formula & symmetry & system & functional & remark & result \\
\hline
orthorhombic VSi & Pnma, No. 62 & - & r²SCAN & - & average DOS within approximately ±0.2 eV of the Fermi level 0.756 states/eV per atom \\
cubic LaAu2Sn & Fm-3m, No. 225 & - & r²SCAN & - & interband imaginary permittivity ε″ at 3 eV 9.1; interband imaginary permittivity ε″ at 5 eV 7.2 \\
tetragonal TiTa2O6 & P42/mnm, No. 136 & - & r²SCAN & - & calculated E_gap 0.0 eV \\
beta-Ga2O3 & - & H interstitial neighboring In on the Ga site & r²SCAN & at or just beyond a band edge in HSE06 & E(+/-) - E_VBM 3.43 eV \\
orthorhombic WNi2Pt & Pnma, No. 62 & - & r²SCAN & - & Fermi-level density of states g(E_F) in the presence of SOC 0.57 per eV per atom; atomization energy per atom with SOC 5.66 eV/atom \\
orthorhombic Au4BrCl3 & Cmm2, No. 35 & - & r2SCAN+rVV10 & - & average Bader charge of Au 0.30 e; average Bader charge of Br -0.19 e; average Bader charge of Cl -0.34 e \\
HfZrAu & I4mm & - & r²SCAN & - & g(E_F) 0.37 per eV per atom \\
orthorhombic Sr2Ir5Si4 & Fmmm, No. 69 & - & r²SCAN & - & average Bader charge of Sr 1.43 e; average Bader charge of Ir -1.45 e; average Bader charge of Si 1.10 e \\
tetragonal Mg4RhCu & P4/mmm, No. 123 & - & r²SCAN & metallic, and in good metals electrons carry most of the heat & electronic thermal conductivity κ_e at 300 K estimated using the Wiedemann-Franz law 130 W/mK; Pugh ratio (K/G) 1.44; speed of sound (longitudinal) 5.49 km s⁻¹; sound velocity v_T (shear mode) 3.30 km s⁻¹; average sound speed v_avg 3.65 km s⁻¹; θ_D 421 K; minimal lattice thermal conductivity (k_min) 1.0 W/mK \\
monoclinic MnTiSe3 & P21/m, No. 11 & - & r2SCAN+rVV10 & - & bulk modulus K 38 GPa \\
triclinic NaCu2ThCl8 & P-1, No. 2 & - & r2SCAN+rVV10 shifted to the HSE06 gap & - & calculated energy difference ΔE (absorption onset minus band gap) 0.00 eV; lowest photon energy with direct absorption coefficient α_dir ≥ 10 μm⁻¹ 1.05 eV; direct contribution to the absorption coefficient at 589 nm 0.16 per μm; ideal solar conversion efficiency of a 0.5 micron thick PV cell without phonon-assisted absorption 15.0 % \\
MnPbAl2 & I4/mmm & - & GGA-PBEsol & - & total magnetic moment per atom 0.8 μB/atom \\